First-principles data

compound; space group; system; observed; method; entropy S at T = 298.15 K [J/(mol K)]
InAlO2; P63/mmc; -; -; DFT (r2SCAN); 71.28
silver gallium selenide (AgGaSe2); P42/m; -; AgGaSe2 (I-42d): standard entropy = 159.6 J/(mol K) (298 K, EMF); DFT-PBEsol; 174.16
CaMg2Sb2; P-3m1; at p = 8 GPa; -; PET-OMAD-S (machine-learned potential); 159.25
B2AsBi; P-4m2; -; -; DFT-PBEsol; 85.24
Ag3Ga; P-6m2; -; -; DFT (r2SCAN); 175.56
SrMg2SbBi; P3m1; -; -; DFT-PBEsol; 198.90
CaMgSe2; R-3m; -; -; PET-OMAD-S (machine-learned potential); 136.68
Sr2CdO3; P-3m1; -; -; PET-OMAD-S (machine-learned potential); 166.32
ZrSiC2; P63mc; -; -; PET-OMAD-S (machine-learned potential); 64.96
CaMg3; P63/mmc; -; -; DFT (r2SCAN); 137.12
TaPt; P4/mmm; -; -; DFT (r2SCAN); 76.26
CdAlPSe; R3m; -; -; DFT (r2SCAN); 123.80
Zr2CN; R-3m; -; -; DFT-PBEsol; 70.32
MgPbSSe; R3m; -; -; DFT (r2SCAN); 155.48
PbAg2S2; P-3m1; -; -; DFT-PBEsol; 228.25
Ca2MgNSb; P4/mmm; -; -; DFT (r2SCAN); 142.90
SrCa2Se3; P-3m1; -; -; PET-OMAD-S (machine-learned potential); 224.16
B2PSb; I-42d; -; -; PET-OMAD-S (machine-learned potential); 64.68
AgCu2Pt; P-6m2; -; -; DFT (r2SCAN); 155.12
LaZrB4; P6/mmm; -; -; DFT (r2SCAN); 94.98
hafnium nitride (HfN); P63/mmc; -; HfN (cubic, Fm-3m): standard entropy = 45.2 J/(mol K) (298 K); DFT-PBEsol; 40.82
HfSnSe; P4/nmm; -; -; DFT-PBEsol; 115.92
L11 AuCu; -; -; AuCu (phase not stated): standard entropy = 19.1 cal/(mol K) (298.15 K); DFT (r2SCAN); 87.80
Ca2SrO3; P-3m1; -; -; DFT (r2SCAN); 133.20
AgBaAs; P-6m2; -; -; PET-OMAD-S (machine-learned potential); 136.35
EuGe2-type barium disilicide (BaSi2); -; at p = 0.5 GPa; -; DFT (r2SCAN); 94.26
CaMg2P2; P-3m1; -; -; DFT (r2SCAN); 123.50
CaCd2Sb2; P-3m1; -; -; PET-OMAD-S (machine-learned potential); 226.70
SrIn2P2; R-3m; -; -; PET-OMAD-S (machine-learned potential); 174.85
strontium disulfide (SrS2); I4/mcm; -; -; DFT-PBEsol; 97.53
TiSi2C3; P3m1; -; -; DFT (r2SCAN); 64.38
AlB2-type NbB2; P6/mmm; -; standard entropy = 37.4 J/(mol K) (hexagonal, 298 K); DFT (LDA); 38.34